First-principles data

r²SCAN gives LaBa<sub>2</sub>SbO<sub>6</sub> (R-3) a conduction-band effective mass of 0.73 m₀.
r²SCAN gives Al<sub>3</sub>Fe<sub>2</sub>La (P6/mmm) a μ_La of 0.06 μB, a μ_Fe of 2.70 μB and a μ_Al of -0.04 μB.
TASK predicts that Sn<sub>As</sub><sup>×</sup> in SnTa<sub>4</sub>C<sub>2</sub>As (P-6m2) (cell size N<sub>atoms</sub> = 32) has a N(E) within ~0.4 eV of E<sub>F</sub> of 0.352 states/eV per atom.
HSE06 + SOC predicts that negative charge carriers (e⁻) in In<sub>2</sub>GeTe<sub>4</sub> (I-42m) has a Seebeck coefficient at 600 K and a carrier concentration of 1e+18 cm⁻³ of -146 μV/K, a Seebeck coefficient at 600 K and a carrier concentration of 1e+19 cm⁻³ of -266 μV/K, a Seebeck coefficient at 600 K and a carrier concentration of 1e+20 cm⁻³ of -138 μV/K and a Seebeck coefficient at 600 K and a carrier concentration of 1e+21 cm⁻³ of -44 μV/K.
r²SCAN gives RhAsS (P2<sub>1</sub>3) a ν<sub>H</sub> of 0.230, an isotropic aggregate V<sub>P</sub> of 6.402 km s⁻¹, a v<sub>t</sub> (polycrystal) of 3.791 km s⁻¹ and a Debye temperature derived from elastic moduli of 492.9 K.
r²SCAN gives Co<sub>4</sub>Nb<sub>2</sub>P<sub>3</sub> (P-62m) a magnetic moment of 0.28 Bohr magnetons per atom.
OFR2 predicts that manganese(III) fluoride (Pm-3m) (AFM stacking of FM (001) layers) has a calculated VBM–CBM gap of 0.00 eV.
r2SCAN+rVV10 shifted to the HSE06 gap predicts that C<sub>14</sub>H<sub>8</sub>Cl<sub>2</sub>N<sub>4</sub>O<sub>2</sub> (C2/m) has a RI (long-wavelength limit) of 1.77, an electronic dielectric constant of 3.15, an index of refraction at 589 nm of 1.82, a birefringence Δn at long wavelengths of 0.297, a refractive-index anisotropy at 589 nm of 0.323 and an Abbe number of 27.
r²SCAN gives yttrium thiophosphate (101) (I4<sub>1</sub>/acd) (top layer 3 S, then Y<sub>2</sub>S<sub>2</sub> and 2 S) a surface energy per unit area of 0.26 J/m2.
HSE06 predicts that PdV<sub>4</sub> (Fmmm) has a B<sub>0</sub> of 201 GPa.
r²SCAN gives Al<sub>2</sub>Ca<sub>3</sub>N<sub>4</sub> (110) (C2/c) (top layer Ca, then N) a surface energy per unit area of 1.45 J/m2.
DD-RSH-CAM predicts that N on O's site in LaPdSbO6 (P312) has a (+1/0) CTL above the VBM of 0.49 eV, a (+1/0) CTL below the CBM of 4.39 eV, a (0/−1) CTL above the VBM of 3.69 eV and a (0/−1) CTL below the CBM of 1.19 eV.
r²SCAN predicts that Pd5Pt2Au2 (P-1) has a resistivity–mean free path product along the worst axis of 11.7 ×10⁻¹⁶ Ω m² and a current spin polarisation P of 28 %.
r²SCAN predicts that Al<sub>2</sub>ZnRh (I-4m2) has a ΔH<sub>f</sub> of -0.57 eV/atom.
r2SCAN+rVV10 predicts that tetragonal Zr<sub>5</sub>Te<sub>4</sub> (100) on fcc Cu (110), coincidence cell 3 has a work of separation of 1.22 J/m2, a shortest nearest-neighbor distance across the interface of 2.51 Å and a Φ(film) − Φ(substrate) of -1.09 eV.
r2SCAN+rVV10 gives C14H12O4S (Cc) a shortest C–H distance of 1.08 Å, a shortest C–O distance of 1.24 Å, a nearest-neighbour spacing d(C–C) of 1.36 Å and a shortest O–S distance of 1.43 Å.